DFT results

orthorhombic Pb3Pt4Ti4Si in Amm2, no. 38 / r2SCAN / cell volume V (Z = 2) 473.9 Å³
HfW2Sn in P21/m / PET-OMat-S (machine-learned potential) / unit cell volume (8 atoms) 151.6 Å³
hexagonal Mo3GaNaO8 in P63mc, no. 186 / r2SCAN+U / volume of the conventional unit cell 293.8 Å³ / number of atoms in the cell 26 / volume per atom 11.30 Å³
AgLi5AlSn in R3m / PBEsol / cell volume V (hexagonal axes, 24 atoms) 398.7 Å³ / volume per atom 16.61 Å³
K2MnF5 in C2/c / r2SCAN+U / cell volume (Z = 4) 518.7 Å³
hexagonal nickel selenide in P63/mmc, no. 194 / vdW-DF-cx / unit cell volume 61.59 Å³ / number of formula units Z 2 / volume per atom 15.40 Å³
rhombohedral In2AlGa2As5 in R3m, no. 160 / r2SCAN / unit cell volume (hexagonal axes) 750.8 Å³ / number of atoms in the cell 30 / volume per atom 25.02 Å³
NiGaP in F-43m / MACE-MPA-0 (machine-learned potential) / cell volume V 171.8 Å³ / number of formula units Z 4 / volume per atom 14.32 Å³
Sr2OsH6 in Fm-3m / PET-OMAD-S (machine-learned potential) / cell volume V (Z = 4) 429.7 Å³
La2Lu2SiGeO in Cmcm / r2SCAN / volume of the conventional unit cell 649.9 Å³ / number of formula units Z 4
CdGeAsP in P1 / PET-OMAD-S (machine-learned potential) / unit cell volume 193.3 Å³ / number of atoms in the cell 8
orthorhombic GaHg2CuTe4 in Pmn21, no. 31 / HSE06+D3 / cell volume V (Z = 2) 473.9 Å³
TiO2 in P3121 / PBE+U / unit-cell volume 182.8 Å³ / number of formula units Z 3 / volume per atom 20.31 Å³
trigonal Zr2HfPb3O9 in P3m1, no. 156 / PBEsol / volume of the unit cell (15 atoms) 215.7 Å³
tetragonal SnNiAg2 in P4/mmm, no. 123 / MACE-MPA-0 (machine-learned potential) / unit cell volume (4 atoms) 68.92 Å³
rhombohedral IrLaCa2O6 in R-3, no. 148 / MACE-MPA-0 (machine-learned potential) / unit cell volume (hexagonal axes, Z = 3) 431.0 Å³
triclinic SbPSO7 in P1, no. 1 / r2SCAN / cell volume (10 atoms) 143.8 Å³ / volume per atom 14.38 Å³
monoclinic NbHf5N6 in C2/m, no. 12 / r2SCAN / unit-cell volume 273.3 Å³ / number of atoms in the cell 24
cubic CoMgSb in F-43m, no. 216 / PBEsol / unit cell volume (Z = 4) 213.6 Å³ / volume per atom 17.80 Å³
triclinic C10H4ClMnO4S in P-1, no. 2 / r2SCAN+rVV10 / unit cell volume 537.2 Å³ / number of atoms in the cell 42
monoclinic AuAg7 in C2/m, no. 12 / SevenNet-0 (machine-learned potential) / conventional cell volume 289.4 Å³ / number of formula units Z 2 / volume per atom 18.08 Å³
Sr2Pd6B in Fm-3m / r2SCAN / cell volume V (36 atoms) 614.2 Å³ / volume per atom 17.06 Å³
orthorhombic AlV2 in Cmcm, no. 63 / PET-OMat-S (machine-learned potential) / unit cell volume (12 atoms) 168.6 Å³
triclinic C14H10B2Cl4O4 in P-1, no. 2 / HSE06+D3(BJ) / cell volume V 410.4 Å³ / number of atoms in the cell 34
TiP in Fm-3m / r2SCAN / volume of the conventional unit cell (Z = 4) 123.7 Å³
MgGaAlSnO6 in Pna21 / r2SCAN / unit cell volume 426.8 Å³ / number of atoms in the cell 40
monoclinic Ti2SiGe in C2/m, no. 12 / PBE / conventional cell volume 123.7 Å³ / number of formula units Z 2
orthorhombic GaCuC4P2N2 in Cmm2, no. 35 / PBEsol / unit cell volume (Z = 2) 475.0 Å³ / volume per atom 23.75 Å³
tetragonal AgLuOSe in I41md, no. 109 / MACE-MPA-0+D3(BJ) (machine-learned potential) / cell volume 289.6 Å³ / number of atoms in the cell 16
orthorhombic AlZn2NO2 in Cmc21, no. 36 / r2SCAN / conventional cell volume 270.5 Å³ / number of atoms in the cell 24
Cd6ZnS2Se5 in R3m / r2SCAN / cell volume V (hexagonal axes) 1131 Å³ / number of atoms in the cell 42 / volume per atom 26.93 Å³
cubic cesium lead iodide (CsPbI3) in Pm-3m, no. 221 / PET-OMAD-S (machine-learned potential) / unit cell volume 243.3 Å³ / number of atoms in the cell 5